| formula | symmetry | functional | remark | result |
|---|---|---|---|---|
| Cs3LiI4 | Cmcm | r²SCAN+rVV10 | - | volume of the unit cell 1571 Å³; number of atoms in the cell 32 |
| Pb5MgTeSe3S2 | I4mm | DFT (r2SCAN) | - | unit cell volume 1363 Å³; number of atoms in the cell 48 |
| Heusler YAg2In | - | PET-MAD-S 1.6 (machine-learned potential) | - | unit cell volume 336.8 Å³; number of formula units Z 4 |
| cubic silver metavanadate | Fd-3m, #227 | DFT (r2SCAN) | - | unit cell volume 959.0 Å³; number of atoms in the cell 80 |
| AgZnF3 | Pnma | hybrid DFT (HSE06) | - | unit cell volume (Z = 4) 255.8 Å³ |
| cubic K16ZrPb12O4 | P-43n, #218 | r²SCAN+rVV10 | - | conventional cell volume (66 atoms) 2200 Å³ |
| cubic SnNi3S4 | P-43m, #215 | DFT-PBEsol | - | unit cell volume 131.1 Å³; number of atoms in the cell 8 |
| TiMoSi4 | P4/mmm | DFT (r2SCAN) | - | cell volume V 81.98 Å³; number of formula units Z 1 |
| tetragonal thorium molybdate | I4/m, #87 | DFT (r2SCAN) | - | unit cell volume (Z = 2) 420.6 Å³ |
| orthorhombic TaNbIr | Fmmm, #69 | SevenNet-l3i5 (machine-learned potential) | - | volume of the unit cell (24 atoms) 425.9 Å³ |
| rhombohedral Al4As3Sb | R3m, #160 | DFT-PBEsol | - | unit cell volume (hexagonal axes) 585.3 Å³; number of formula units Z 3 |
| tetragonal MnNi2Ga3 | P4/mmm, #123 | MACE-MPA-0 (machine-learned potential) | not the ground state | cell volume V 77.23 Å³; number of atoms in the cell 6 |